Nb3Mo4Cr [P4/mmm] | r2SCAN | mean Bader basin volume (Nb): 14.8 Å³ | mean Bader basin volume (Mo): 17.7 Å³ | mean Bader basin volume (Cr): 12.3 Å³
rhombohedral Al2 Ba2 Mg15 [R-3m] | r2SCAN | interband ε2 (3 eV): 6.1 | interband ε2 (5 eV): 1.3